{"compound": "manganese gold fluoride MnAuF6", "space_group": "C2/c, no. 15", "method": "HSE06", "computed Eg^dir [eV]": 2.11, "computed band gap including spin-orbit coupling [eV]": 2.02}